DFT results

When HgZnSiS₄ [#82] is calculated with r2SCAN+rVV10, the magnetic moment per atom is 0.0 Bohr magnetons per atom. We ran r2SCAN on Sc₂ZrSi₂ [#127] and found that its magnetic moment per atom is 0.0 Bohr magnetons per atom. We ran r2SCAN on LuScB₄ [#191] and found that its magnetic moment per atom is 0.0 Bohr magnetons per atom. We ran r2SCAN+rVV10 on Hg₂SnF₆ [#12] and found that its magnetic moment per atom is 0.0 Bohr magnetons per atom. We ran LDA on calcium dichloride [#227] and found that its magnetic moment per atom is 0.0 Bohr magnetons per atom. We ran r2SCAN on NdOs₂B₂ [#70] (remark: 4f moments left out) and found that its magnetic moment per atom is 0.0 Bohr magnetons per atom. When Na₂MgSnS₄ [#10] is calculated with r2SCAN, the magnetic moment per atom is 0.0 Bohr magnetons per atom. When potassium aluminium tetrafluoride [#63] is calculated with r2SCAN, the magnetic moment per atom is 0.0 Bohr magnetons per atom. We ran r2SCAN+U+rVV10 on SrCrTeO6 [C2] and found that its magnetic moment per atom is 0.0 Bohr magnetons per atom. We ran r2SCAN on YbAlSi [#187] and found that its magnetic moment per atom is 0.0 Bohr magnetons per atom. We ran r2SCAN+rVV10 on wurtzite boron monophosphide and found that its magnetic moment per atom is 0.0 Bohr magnetons per atom. When K3ZnH5 [I4/mcm] is calculated with PBE, the magnetic moment per atom is 0.0 Bohr magnetons per atom. When ScZrAsTe [P63mc] is calculated with r2SCAN, the magnetic moment per atom is 0.0 Bohr magnetons per atom. When Ba₄CaCdBi₄ [#23] is calculated with PBEsol, the magnetic moment per atom is 0.0 Bohr magnetons per atom. We ran r2SCAN on NaPo₆Te₂ [#148] and found that its magnetic moment per atom is 0.0 Bohr magnetons per atom. We ran r2SCAN+rVV10 on AgBaLaTe₃ [#63] and found that its magnetic moment per atom is 0.0 Bohr magnetons per atom. We ran PBE on MoAu₃ [#225] (remark: not the ground state) and found that its magnetic moment per atom is 0.3 Bohr magnetons per atom. We ran r2SCAN on NaCo₂CrS₄ [#156] and found that its magnetic moment per atom is 0.0 Bohr magnetons per atom. When La₄Ni₃ [#220] is calculated with PBEsol, the magnetic moment per atom is 0.0 Bohr magnetons per atom. We ran r2SCAN+rVV10 on CuTeSeBr [#19] and found that its magnetic moment per atom is 0.0 Bohr magnetons per atom. We ran r2SCAN on Zr₂HgBi₂N [#164] and found that its magnetic moment per atom is 0.0 Bohr magnetons per atom. When antimonic oxide [#2] is calculated with r2SCAN, the magnetic moment per atom is 0.0 Bohr magnetons per atom. When CaBiO₂Br [#11] is calculated with r2SCAN, the magnetic moment per atom is 0.0 Bohr magnetons per atom. When CeZrAs₄ [#26] is calculated with r2SCAN, the magnetic moment per atom is 0.0 Bohr magnetons per atom. When Sn₄Sb₃ [#166] is calculated with r2SCAN+rVV10, the magnetic moment per atom is 0.0 Bohr magnetons per atom. We ran r2SCAN on LuInGa₂O₆ [#33] and found that its magnetic moment per atom is 0.0 Bohr magnetons per atom. When nickel ditelluride [#205] is calculated with r2SCAN, the magnetic moment per atom is 0.0 Bohr magnetons per atom. When SrMnGe [#129] is calculated with r2SCAN+rVV10, the magnetic moment per atom is 0.0 Bohr magnetons per atom. When Ca₃BiSb [#148] is calculated with r2SCAN, the magnetic moment per atom is 0.0 Bohr magnetons per atom. We ran r2SCAN on Na₃BeF₅ [#130] and found that its magnetic moment per atom is 0.0 Bohr magnetons per atom. When CoMnS₂ [#156] is calculated with r2SCAN+rVV10, the magnetic moment per atom is 0.0 Bohr magnetons per atom. We ran r2SCAN+rVV10 on Co4Se3S5 [R3] and found that its magnetic moment per atom is 0.3 Bohr magnetons per atom.